Calculations on Mo₂AlN₅ (space group P6₃/mmc, no. 194) with r2SCAN yield a unit cell volume of 189.8 Å³ and a number of atoms in the cell of 16.

With PBE, we obtain for Sn₃HfTe₈ (space group R3̄m, no. 166) a cell volume V (hexagonal axes) of 1209 Å³ and a number of atoms in the cell of 36.

Calculations on PbBaP (space group P4/nmm, no. 129) with r2SCAN yield a unit-cell volume (Z = 2) of 203.6 Å³.

Calculations on GdAgHg4Cd6Te6Se6 (space group P1) with r2SCAN+rVV10 yield a cell volume of 759.8 Å³ and a number of atoms in the cell of 24.

With r2SCAN, we obtain for ZnCa₂Sr₂ (space group I4/mmm, no. 139) a volume of the conventional unit cell of 398.5 Å³ and a number of formula units Z of 2.

With PET-OMat-S (machine-learned potential), we obtain for AuCuNiSr (space group Pm, no. 6) a unit cell volume (Z = 2) of 170.3 Å³.

Calculations on Ru3Si2B2 (space group Cmmm) with optB88-vdW yield a unit cell volume (14 atoms) of 158.1 Å³.

With PBEsol, we obtain for Pb₂Si₂CGe₃ (space group Cmm2, no. 35) a volume of the conventional unit cell of 360.9 Å³ and a number of formula units Z of 2.

Calculations on Sn4GeSi7 (space group Cm) with r2SCAN yield a unit cell volume of 597.1 Å³, a number of formula units Z of 2 and a volume per atom of 24.88 Å³.

With PBEsol, we obtain for ZrNiCu (space group P-62m) a cell volume (Z = 3) of 129.9 Å³.

Calculations on KSbI₄ (space group C2/m, no. 12) with SevenNet-0+D3(BJ) (machine-learned potential) yield a unit-cell volume of 507.4 Å³ and a number of atoms in the cell of 12.

With SevenNet-0+D3(BJ) (machine-learned potential), we obtain for Na3LiTa2Nb2O12 (space group Cm) a unit cell volume of 642.1 Å³ and a number of formula units Z of 2.

Calculations on GdRbO₂ (space group Fd3̄m, no. 227) with PBE yield a volume of the conventional unit cell of 1133 Å³ and a number of formula units Z of 16.

With rev-vdW-DF2, we obtain for Ge₃S₃SeTe₂ (space group P31m, no. 157) a unit cell volume (Z = 1) of 212.5 Å³.

Calculations on Cs₆OSe₂ (space group P3̄m1, no. 164) with LDA yield a unit cell volume (Z = 1) of 307.8 Å³.

Calculations on A15 PbNb₃ (space group Pm3̄n, no. 223) with LDA yield a cell volume of 146.2 Å³ and a number of atoms in the cell of 8.

Calculations on TaHfSe (space group P4/nmm, no. 129) with r2SCAN yield a unit cell volume (Z = 2) of 123.4 Å³.

With r2SCAN, we obtain for SrHfP2 (space group R-3m) a cell volume V (hexagonal axes) of 272.3 Å³ and a number of atoms in the cell of 12.

With r2SCAN+rVV10, we obtain for YTlSn (space group Cmcm) a unit cell volume of 317.5 Å³ and a number of formula units Z of 4.

With PBEsol, we obtain for CuPb₂O₂ClBr (space group I4mm, no. 107) a unit cell volume of 261.2 Å³ and a number of formula units Z of 2.

With r2SCAN, we obtain for V₂LaSr₂O₇ (space group P2₁/m, no. 11) a unit cell volume of 605.3 Å³ and a number of atoms in the cell of 48.

With BLYP, we obtain for Sc₂PBr₃ (space group P4/mmm, no. 123) a unit cell volume of 160.4 Å³ and a number of atoms in the cell of 6.

Calculations on MnSiO3 (space group R-3) with SevenNet-0 (machine-learned potential) yield a cell volume V (hexagonal axes, Z = 6) of 296.4 Å³.

Calculations on TiSn₂O₄ (space group P4₂/mbc, no. 135) with B3LYP yield a cell volume of 450.7 Å³ and a number of formula units Z of 4.

With PBE, we obtain for SnCd₃Te₄ (space group P4/mmm, no. 123) a conventional cell volume (8 atoms) of 237.5 Å³.

Calculations on AgMn₃N (space group P4̄m2, no. 115) with PBEsol yield a conventional cell volume of 57.92 Å³ and a number of formula units Z of 1.

With SevenNet-0 (machine-learned potential), we obtain for Hg₃Cd₂SSeTe₃ (space group Cm, no. 8) a unit-cell volume of 665.4 Å³, a number of atoms in the cell of 20 and a volume per atom of 33.27 Å³.

Calculations on Sn₃AgSe₄ (space group Cmmm, no. 65) with r2SCAN+rVV10 yield a unit-cell volume of 395.4 Å³ and a number of atoms in the cell of 16.

Calculations on W2TaVC2 (space group Cm) with AM05 yield a unit-cell volume of 146.6 Å³ and a number of atoms in the cell of 12.

With SevenNet-0+D3(BJ) (machine-learned potential), we obtain for In₄ZnMgO₈ (space group F4̄3m, no. 216) a volume of the unit cell of 728.5 Å³, a number of formula units Z of 4 and a volume per atom of 13.01 Å³.

With r2SCAN, we obtain for SnMn₁₆Ge (space group C2/m, no. 12) a unit cell volume of 403.4 Å³ and a number of atoms in the cell of 36.

Calculations on ZnHfN2 (space group R-3m) with r2SCANh yield a volume of the unit cell (hexagonal axes, Z = 3) of 132.3 Å³.